Calculated properties

When trigonal Se6 V1 Zr2 (space group P-31m) is calculated with r2SCAN+D3(BJ), the density is 5.486 g/cm³, the mean distance to the nearest neighbour is 2.585 Å, the lattice constant a is 6.370 Å, the lattice constant c is 6.092 Å and the mean distance from Se to its 3 nearest neighbours is 2.632 Å. When La6AgIn5 (space group Cmmm) is calculated with r²SCAN, the nearest neighbours (La–Ag) is 3.37 Å and the nearest neighbours (La–In) is 3.37 Å. We ran HSE06 on triclinic Bi1 F7 Pb1 (space group P-1) and found that its calculated smallest direct gap is 2.833 eV and its hole mass (harmonic mean over directions) is 2.147 m_e. When W at an interstitial site (W_i) in elemental silicon (Si) (growth conditions giving the lowest defect formation energy) is calculated with r2SCAN with HSE06 band edges, the formation energy with Fermi level at valence band top (charge +1) is 3.80 eV, the formation energy with Fermi level at valence band top (charge 0) is 4.25 eV, the formation energy with Fermi level at valence band top (charge -1) is 5.55 eV and the formation energy with Fermi level at valence band top (charge -2) is 7.49 eV. We ran HSE06 on monoclinic Bi1 F7 O1 Te1 (space group P21) and found that its formation energy is -2.05 eV per atom. We ran r2SCAN+U on cubic Cl6 Cu4 F1 Mn1 (space group F-43m) and found that its shear modulus is 8.7 GPa, its Young's modulus is 24.6 GPa, its Poisson ratio is 0.41, its density is 3.35 g/cm³, its hydrostatic bulk modulus is 44.8 GPa and its universal anisotropy index is 2.2. We ran r2SCAN+rVV10 shifted to the HSE06 gap on C14H18N12O8Zn (space group P-1) and found that its refractive index at long wavelengths is 1.71, its electronic permittivity is 2.91, its refractive index at 589 nm is 1.74, its birefringence at long wavelengths is 0.376, its birefringence at 589 nm is 0.423 and its Abbe number is 26. When POCl3 (space group Pmn21) (at 4.5 GPa) is calculated with B3LYP, the onset of strong absorption (10 per μm) is 7.035 eV, the reflectance at 589 nm is 7.348 %, the refractive index at 589 nm is 1.744, the extinction coefficient at 589 nm is 0.000, the refractive index at 193 nm is 2.035 and the extinction coefficient at 193 nm is 0.000. We ran HSE06 on the (11-20) surface plane of rhombohedral Al1 Cd1 Sb1 Se1 (space group R3m) (t_film = 19.5 Å) and found that its mean distance to the nearest neighbour is 2.539 Å, its distance between the film's outermost nuclei is 18.04 Å and its shortest distance between two atoms is 2.357 Å. We ran r2SCAN+rVV10 on orthorhombic tristrontium diarsenide (Sr3As2) (space group Pnma) and found that its mean Bader basin volume (Sr) is 21.7 Å³ and its mean Bader basin volume (As) is 46.7 Å³. We ran r²SCAN on Ca2FeIr3Ge4 (space group P-4m2) and found that its formation energy is -0.55 eV per atom. We ran r2SCAN+rVV10 shifted to the HSE06 gap on orthorhombic As3 Ge1 K1 Na4 (space group Pnma) and found that its refractive index at long wavelengths is 2.66, its electronic permittivity is 7.09, its refractive index at 589 nm is 3.28, its birefringence at long wavelengths is 0.652, its birefringence at 589 nm is 1.264 and its onset of direct absorption at 1 per μm is 1.68 eV. When tetragonal Ga1 Mg1 O4 V1 (space group P41) is calculated with r2SCAN+U, the magnetic moment is 0.00 μB per atom. When tetragonal Be1 Cu2 Sn1 Te4 (space group I-4) is calculated with r2SCAN+rVV10, the bulk modulus is 57 GPa. We ran r²SCAN on monoclinic Ga1 Ir2 Sr2 Zn3 (space group Cm) and found that its field gradient Vzz (Ga) is 7.22 ×10²¹ V/m², its field gradient's asymmetry (Ga) is 0.21, its quadrupole coupling size (Ga) is 29.9 MHz and its highest NQR line (Ga) is 15.0 MHz. We ran r²SCAN on hexagonal B2 Co2 La1 Ni6 Y1 (space group P6/mmm) and found that its largest atomic moment is 1.75 μB, its magnetisation is 0.00 T, its size of the spin polarisation at Fermi level is 0.00 % and its lead of parallel spins over the best other order is -23 meV per magnetic atom. We ran SCAN+rVV10 on orthorhombic Hf1 Nb5 Pd2 (space group Immm) (remark: doubtful: it includes the strain energy of another functional's geometry) and found that its energy of mixing from Nb3Pd and Hf3Pd in the Cmmm structure is 78.49 meV/atom. When Nb5Mo4Rh (space group P4/mmm) is calculated with r²SCAN, the colour CIELAB (L*) is 82, the colour CIELAB (a*) is 3, the colour CIELAB (b*) is 4 and the colour CIELAB (C*) is 5. We ran r²SCAN on monoclinic La3 S3 Se1 Te2 Tl3 (space group Cm) and found that its volume is 32.9 Å³ per atom. When NiAs-type baria (space group P63/mmc) (under biaxial strain of +1% in the (10-10) plane) is calculated with AM05, the volume is 20.5 Å³ per atom. When monoclinic C8H16N6S2 (space group C2/c) is calculated with r2SCAN+rVV10, the energy above hull is 187 meV/atom, the cohesive energy is 4.26 eV/atom and the density is 1.48 g/cm³. When monoclinic Ca2 Ga6 Zn1 (space group C2/m) is calculated with r²SCAN, the lattice constant a is 10.25 Å, the lattice constant b is 5.902 Å and the lattice constant c is 6.097 Å. We ran r2SCAN+rVV10 shifted to the HSE06 gap on monoclinic Br5 I1 In6 (space group C2/m) and found that its refractive index at long wavelengths is 2.67, its electronic permittivity is 7.15, its refractive index at 589 nm is 3.17, its birefringence at long wavelengths is 0.181, its birefringence at 589 nm is 0.162 and its onset of direct absorption at 1 per μm is 1.37 eV. When orthorhombic Ga2 O5 Sr2 (space group Pbca) is calculated with r2SCANh (remark: without LO-TO splitting), the highest zone-center phonon is 769 cm⁻¹.